Simulation summary

Within DFT (r2SCAN), N3 Sr3 V1 (Cmcm, #63) is found to have a constant-volume heat capacity at 50 K of 35.7 J/(mol K), a constant-volume heat capacity at 100 K of 84.0 J/(mol K), a constant-volume heat capacity at 200 K of 128.1 J/(mol K), a constant-volume heat capacity at 298 K of 147.0 J/(mol K), a constant-volume heat capacity at 600 K of 165.9 J/(mol K) and a constant-volume heat capacity at 1000 K of 171.5 J/(mol K).

Within r2SCAN+U, O15 Sr1 V10 (Cmce, #64) is found to have a constant-volume heat capacity at 50 K of 47 J/(mol K), a constant-volume heat capacity at 100 K of 156 J/(mol K), a constant-volume heat capacity at 200 K of 372 J/(mol K), a constant-volume heat capacity at 298 K of 489 J/(mol K), a constant-volume heat capacity at 600 K of 601 J/(mol K) and a constant-volume heat capacity at 1000 K of 629 J/(mol K).

Within DFT (r2SCAN), ScAlWO6 (P-31c) is found to have a constant-volume heat capacity at 50 K of 16.2 J/(mol K), a constant-volume heat capacity at 100 K of 51.3 J/(mol K), a constant-volume heat capacity at 200 K of 118.8 J/(mol K), a constant-volume heat capacity at 298 K of 159.3 J/(mol K), a constant-volume heat capacity at 600 K of 204.3 J/(mol K) and a constant-volume heat capacity at 1000 K of 216.9 J/(mol K).

Within DFT (r2SCAN), Cu2 Hf1 Mn1 S4 (I-42m, #121) is found to have a constant-volume heat capacity at 50 K of 64.0 J/(mol K), a constant-volume heat capacity at 100 K of 113.6 J/(mol K), a constant-volume heat capacity at 200 K of 164.8 J/(mol K), a constant-volume heat capacity at 298 K of 181.6 J/(mol K), a constant-volume heat capacity at 600 K of 195.2 J/(mol K) and a constant-volume heat capacity at 1000 K of 197.6 J/(mol K).

Within r2SCAN+U+rVV10, Cs4 Fe1 O3 (P-1, #2) is found to have a constant-volume heat capacity at 50 K of 92.0 J/(mol K), a constant-volume heat capacity at 100 K of 139.2 J/(mol K), a constant-volume heat capacity at 200 K of 171.2 J/(mol K), a constant-volume heat capacity at 298 K of 183.2 J/(mol K), a constant-volume heat capacity at 600 K of 195.2 J/(mol K) and a constant-volume heat capacity at 1000 K of 197.6 J/(mol K).

monoclinic manganese(II) metavanadate (MnV2O6) was studied in r2SCAN+U, where its constant-volume heat capacity at 50 K equals 21.6 J/(mol K), its constant-volume heat capacity at 100 K equals 67.5 J/(mol K), its constant-volume heat capacity at 200 K equals 130.5 J/(mol K), its constant-volume heat capacity at 298 K equals 164.7 J/(mol K), its constant-volume heat capacity at 600 K equals 204.3 J/(mol K) and its constant-volume heat capacity at 1000 K equals 216.9 J/(mol K).

orthorhombic basic lanthanum carbonate (La(CO3)(OH)) (P212121, #19) was studied in DFT (r2SCAN), where its constant-volume heat capacity at 50 K equals 21.7 J/(mol K), its constant-volume heat capacity at 100 K equals 53.9 J/(mol K), its constant-volume heat capacity at 200 K equals 88.9 J/(mol K), its constant-volume heat capacity at 298 K equals 108.5 J/(mol K), its constant-volume heat capacity at 600 K equals 140.7 J/(mol K) and its constant-volume heat capacity at 1000 K equals 156.1 J/(mol K).

Sr2MnAlO5 (Ima2) was studied in r2SCAN+U, where its constant-volume heat capacity at 50 K equals 27.9 J/(mol K), its constant-volume heat capacity at 100 K equals 76.5 J/(mol K), its constant-volume heat capacity at 200 K equals 142.2 J/(mol K), its constant-volume heat capacity at 298 K equals 174.6 J/(mol K), its constant-volume heat capacity at 600 K equals 208.8 J/(mol K) and its constant-volume heat capacity at 1000 K equals 218.7 J/(mol K).